First-principles data

1. MgGa₂SnN₄ [Pmn2₁, no. 31]: DFT-r2SCAN unit cell volume (16 atoms) 201.1 Å³
2. Sc₂ZrIn [Pmmm, no. 47]: PET-OMat-S (machine-learned potential) unit cell volume (Z = 1) 92.76 Å³
3. BiIn₃Te₂ [I4/mmm, no. 139]: r2SCAN+rVV10 unit cell volume (12 atoms) 357.5 Å³
4. V₃Tc₂Al [Cmmm, no. 65]: DFT-r2SCAN unit cell volume (Z = 2) 165.6 Å³, volume per atom 13.80 Å³
5. Sc₃SiN₂ [P6₃/mmc, no. 194]: DFT-PBEsol unit cell volume (Z = 2) 161.8 Å³, volume per atom 13.48 Å³
6. Zr₅Pt₃C [P6₃/mcm, no. 193]: DFT-r2SCAN unit cell volume 320.2 Å³, number of formula units Z 2
7. Au8Ag [I4/mmm]: DFT-HSE06 unit cell volume (18 atoms) 318.9 Å³
8. Cs₂KI₃ [P3̄m1, no. 164]: DFT-HSE06 unit cell volume (6 atoms) 328.1 Å³
9. FeGeO₃ [C2/c, no. 15]: r2SCAN+U unit cell volume (40 atoms) 494.8 Å³
10. Y2RhSi [Amm2]: DFT-r2SCAN unit cell volume (8 atoms) 175.4 Å³, volume per atom 21.93 Å³
11. GaIBr [C2/m, no. 12]: rVV10 unit cell volume 442.6 Å³, number of formula units Z 4, volume per atom 36.88 Å³
12. Pb4SnS4Se [R-3m]: DFT-PBEsol unit cell volume (hexagonal axes, Z = 3) 774.1 Å³